DFT results

Zn4Te3Se (P-43m) (at 600 K) was studied in r2SCAN+rVV10, where its cubic anharmonicity of the forces at classical thermal amplitudes as a percentage of the harmonic term equals 29, its percentage contribution of four-phonon processes to the scattering of heat-carrying phonons equals 28 and its wave-like tunneling share of κ_L in percent equals 3.
Ba4NaB3N6 (Im-3m) (at 300 K) was studied in r²SCAN, where its cubic anharmonicity of the forces at classical thermal amplitudes as a percentage of the harmonic term equals 18 and its percentage contribution of four-phonon processes to the scattering of heat-carrying phonons equals 15.